DFT results

| Crystal | Space group | System | Functional | Remark | Result |
|---|---|---|---|---|---|
| ordered Hf₀.₅Zr₀.₅O₂ | Pc | Al-for-Hf substitution adjacent to a La-for-Hf substitution, an ordered alloy | PBE0 | the host may rearrange around Al_Hf–La_Hf(+2); the host may rearrange around Al_Hf–La_Hf(+1) | transition level above valence band (+2/+1) 0.80 eV |
| Cd2TeSe | I-42d | V on Cd's site | hybrid DFT (HSE06) | - | transition level above valence band (+1/0) 0.88 eV; transition level below conduction band (+1/0) 0.59 eV |